1. Pt₂Si (diplatinum silicide) (I4/mmm): PBEsol + SOC highest phonon energy 54 meV
2. PdAs2 (Pa-3): r2SCAN highest phonon energy 35 meV
3. AuRhMg₂ (P4/mmm): r2SCAN highest phonon energy 44 meV
4. zinc-blende CdS (F-43m), holes: PBEsol on HSE06 bands + SOC (remark: The power factor isn't converged with the carriers' mesh of wavevectors) highest phonon energy 36 meV